| Formula | Symmetry | Case | Method | Remark | Result |
|---|---|---|---|---|---|
| tetragonal HgZnSn2Sb4 | I-4 | +1.5% [110]/[001] shear strain | PET-OMat-S (machine-learned potential) | - | frequency of the lowest Γ-point optical mode (negative values denote imaginary frequencies) 30.88 cm^-1 |
| triclinic NaGdCl4 | P-1 | - | r²SCAN+rVV10 and HSE06 | - | high-frequency dielectric constant ε_∞ 2.97; ionic part of the relative permittivity 4.39; optical index n 1.72; linear birefringence 0.058; reflectance in the transparent region below the gap 0.070; electronic part of the polarisability (α_el) 14.1 Å³ per formula unit |
| monoclinic magnesium scandium sulfide | C2/m | - | r2SCAN | - | K_0 78 GPa |
| Rb2MgTe2 | Ibam | - | r²SCAN+rVV10 | - | mean force-constant self-term for Rb 24 N/m; mean force-constant self-term for Mg 81 N/m; mean force-constant self-term for Te 63 N/m |
| V6Mo5Ru | Immm | - | r2SCAN | - | stiffness matrix element C11 362 GPa; stiffness matrix element C12 150 GPa; stiffness matrix element C13 222 GPa; stiffness matrix element C22 437 GPa; stiffness matrix element C23 148 GPa; stiffness matrix element C33 368 GPa |
| rhombohedral In2Ga2PSb3 | R-3m | - | SevenNet-0 (machine-learned potential) | - | V/N 25 Å³ per atom |
| MgAg2Zn3 | P6/mmm | - | PET-OMAD-S (machine-learned potential) | - | frequency of the lowest Γ-point optical mode (negative values denote imaginary frequencies) -39.88 cm^-1 |
| tetragonal CaAg8Zn4 | I4/mmm | - | r2SCAN | - | plasma energy ħω_p 6.51 eV; root-mean-square Fermi velocity 9.44 ×10⁵ m/s; ρλ 11.4 ×10⁻¹⁶ Ω m²; smallest intraband plasma frequency 6.35 eV; largest principal value of ω_p 6.80 eV; resistivity scaling figure of merit ρλ for the best axis 10.1 ×10⁻¹⁶ Ω m² |
| orthorhombic Ba3In5 | Cmcm | - | r2SCAN | - | mean atoms-in-molecules (AIM) basin volume for Ba 31.6 Å³; mean atoms-in-molecules (AIM) basin volume for In 36.7 Å³ |
| orthorhombic Ba2BiInSe5 | Cmc21 | Bi on the In site (Bi(In)), at the defect's most favorable μ limit | r²SCAN+rVV10 with HSE06 band edges | further charges may be stable | defect formation energy E^f for a mid-gap Fermi level 0.17 eV |
| tetragonal MgHg2CdSe4 | I-42m | - | HSE06 with spin–orbit coupling | - | S_a (undoped, 600 K) -664 uV/K; S_a (undoped, 900 K) -434 uV/K; intrinsic c-axis thermopower at 600 K -671 uV/K; intrinsic c-axis thermopower at 900 K -440 uV/K |
| La2Sn | Pnma | - | r2SCAN | - | perceptual lightness L* 78; colour parameter a* 1; b* value 3; chroma C* 4 |
| zinc-blende gallium monoarsenide | F-43m | Mo in an interstitial position (Mo(i)), at the defect's most favorable μ limit | r²SCAN with HSE06 band edges | - | defect formation energy E^f for a mid-gap Fermi level 3.80 eV |
| trigonal YAlSiTe | P3m1 | - | HSE06 | - | theoretical minimum direct band gap 1.27 eV; theoretical fundamental gap including spin–orbit effects 0.15 eV |
| orthorhombic Be2ZnSSe2 | Cmc21 | - | HSE06 | - | frequency of the lowest Γ-point optical mode (negative values denote imaginary frequencies) 84.28 cm^-1 |
| film of crystalline Nb3ZrC4 on amorphous ZrO2, interfacial oxygen 2 nm⁻² | - | - | r²SCAN with HSE06 band edges | a learned potential made the glass; doubtful | hole injection barrier 4.142 eV |
| double perovskite Ca2LuNbO6 | - | holes | r²SCAN with spin–orbit coupling | - | Seebeck coefficient α for a doping density of 1e+18/cm³ at 600 K 826 uV/K; Seebeck coefficient α for a doping density of 1e+19/cm³ at 600 K 627 uV/K; Seebeck coefficient α for a doping density of 1e+20/cm³ at 600 K 429 uV/K; Seebeck coefficient α for a doping density of 1e+21/cm³ at 600 K 236 uV/K |
| tetragonal Rb2CdSnSe4 | I-42m | - | r²SCAN+rVV10 | - | zz component of the Sn electric-field-gradient tensor in its principal axis system -2.99 ×10²¹ V/m²; η_Q(Sn) 0.00; zz component of the Se electric-field-gradient tensor in its principal axis system 29.0 ×10²¹ V/m²; η_Q(Se) 0.69 |
| (2 0 1) monoclinic Nd5NSe4 surface | C2/m | - | r2SCAN | - | electron work function 2.5 eV |
| BaAgSeF | P4/nmm | N on Se's site, in the growth that favours it most | r²SCAN with HSE06 band edges | - | formation energy in the +1 charge state with the Fermi level at the valence band maximum 4.42 eV; formation energy in the 0 charge state with the Fermi level at the valence band maximum 4.71 eV; formation energy in the -1 charge state with the Fermi level at the valence band maximum 5.96 eV |
| orthorhombic Zn4Ga3 | Immm | - | r2SCAN | - | distance between the nearest zinc and gallium atoms 2.76 Å; d_NN(Zn–Zn) 2.77 Å; d_NN(Ga–Ga) 2.78 Å |
| monoclinic Y6NS5 | C2/m | - | r2SCAN | - | shear modulus 62.7 GPa; E-modulus 156 GPa; Poisson coefficient 0.24; density 4.88 g/cm3; bulk modulus under hydrostatic loading 101 GPa; A^U 0.87 |
| rhombohedral Hf5C2 | R-3m | - | r2SCAN | - | E_form -0.6 eV/atom |
| tetragonal Hf3SiO8 | I-42m | holes | HSE06 with spin–orbit coupling | - | Seebeck coefficient α for a doping density of 1e+18/cm³ at 600 K 816 uV/K; Seebeck coefficient α for a doping density of 1e+19/cm³ at 600 K 618 uV/K; Seebeck coefficient α for a doping density of 1e+20/cm³ at 600 K 421 uV/K; Seebeck coefficient α for a doping density of 1e+21/cm³ at 600 K 230 uV/K |
| 4H-carborundum | - | O–F complex (O(i)–F(i)) | r2SCAN | - | (+/−) defect level above the top of the valence band 0.64 eV |
| Rb3CuNi2F9 | C2/m | - | HSE06 | - | theoretical minimum direct band gap 4.36 eV |
| monoclinic Cd3AsIBr2 | Pm | - | r²SCAN+rVV10 | - | distance between the nearest cadmium and arsenic atoms 2.54 Å; distance between the nearest cadmium and bromine atoms 2.71 Å; distance between the nearest cadmium and iodine atoms 2.77 Å |
| RuAsP | P2/m | at 300 K | r2SCAN | - | frequency below which phonons contribute 50% of κ_L 102 cm^-1; frequency below which phonons contribute 90% of κ_L 230 cm^-1 |
| CsCl-type PdCu | - | under biaxial strain of -0.5% in the (111) plane | r2SCAN | - | density of electronic states g(E) within roughly 0.2 eV on either side of the Fermi level 0.813 states/eV per atom; average Fermi velocity 3.468 10⁵ m/s; strain-induced change in total energy 0.691 meV/atom; mean biaxial stress (tension positive) -1.706 GPa |
| tetragonal Zn3BeTe4 | I-42m | - | r²SCAN and r²SCAN+rVV10 | - | largest linear electro-optic coefficient 2.94 pm/V; largest product of the cubed refractive index and the Pockels coefficient 61.9 pm/V; maximum electro-optic figure of merit n³r/ε (ε along the field) 6.27 pm/V |
| tetragonal Ir4PtGa5 | P4/mmm | - | r2SCAN | - | Ir 5d PDOS at E_F (states/eV/Ir atom) 0.25; Pt 5d PDOS at E_F (states/eV/Pt atom) 0.15; Ga 4s PDOS at E_F (states/eV/Ga atom) 0.061; Ga 4p PDOS at E_F (states/eV/Ga atom) 0.10 |
| hexagonal NdPdAs | P63/mmc | - | r2SCAN | - | avg. Im ε_inter for λ from 800 to 2500 nm 10 |